vdW-DF3-opt2 predicts that B1 lithium fluoride has an elastic constant C33 of 129 GPa, an elastic constant C44 of 63.5 GPa and an elastic constant C66 of 63.5 GPa. Experimentally, it has a C44 of 63.64 GPa (NaCl type, single crystal, 298 K, adiabatic). PBEsol+DMFT predicts that Ti3NbC2N2 [Pm, No. 6] has a largest lasting moment of a d shell in the paramagnet of 0.111 μB and a largest instantaneous moment of a d shell of 1.639 μB. r2SCAN + SOC predicts that C14H12N4O3S [P21] has a valence spin splitting of 0.00 meV and a conduction spin splitting of 0.00 meV. r²SCAN predicts that Zr3Ru4Ga [R-3m, No. 166] (remark: metallic, and in good metals electrons carry most of the heat) has a bulk over shear modulus of 2.30, a longitudinal sound speed of 5.76 km/s, a transverse sound speed of 3.02 km/s, a mean sound speed of 3.38 km/s, a Debye temperature of 396 K and a minimum lattice thermal conductivity of 1.0 W/(m K). r2SCAN+rVV10 gives Ba4P2O [I4mm, No. 107] a computed band gap of 0.9 eV. r²SCAN gives VCo5 [Cmmm] a field gradient Vzz (V) of -0.50 ×10²¹ V/m², a field gradient's asymmetry (V) of 0.31, a quadrupole coupling size (V) of 0.629 MHz and a highest NQR line (V) of 0.133 MHz. r2SCAN+rVV10 predicts that BaCeCuTeSe2 [Cmcm, No. 63] has a band centre from the valence band top (filled shells, Cu 3d) of -2.49 eV, an electrons per atom (filled shells, Te 5s) of 1.7, a band centre from the valence band top (filled shells, Te 5s) of -11.38 eV, an electrons per atom (filled shells, Te 5p) of 4.8, a band centre from the valence band top (filled shells, Te 5p) of -3.03 eV and an electrons per atom (filled shells, Se 4p) of 4.9. r²SCAN gives Li2ThGeSe4 [P2/m] an energy above hull of 76 meV/atom, a cohesive energy of 4.19 eV/atom, a density of 5.55 g/cm³ and a formation energy with spin-orbit coupling of -1.304 eV/atom. r2SCAN+rVV10 predicts that NaH2I [Pmmn, No. 59] has an electron mass (along a) of 0.33 m_e, an electron mass (along b) of 0.33 m_e and an electron mass (along c) of 0.59 m_e. r2SCAN+rVV10 gives Sn3As4 [P-43m, No. 215] a shear modulus of 26.1 GPa, a Young's modulus of 65.6 GPa, a Poisson ratio of 0.26, a density of 5.65 g/cm³, a hydrostatic bulk modulus of 44.9 GPa and a universal anisotropy index of 0.57. r²SCAN gives Ba4InTaO8 [Cmmm, No. 65] a rms displacement at 298 K (Ba, a) of 0.089 Å, a rms displacement at 298 K (Ba, b) of 0.074 Å, a rms displacement at 298 K (Ba, c) of 0.091 Å, a rms displacement at 298 K (In, a) of 0.060 Å, a rms displacement at 298 K (In, b) of 0.067 Å and a rms displacement at 298 K (In, c) of 0.060 Å. r2SCAN + SOC predicts that WMn3Pt12 [P4/mmm] has an orbital moments (spins along c, W) of -0.015 μB.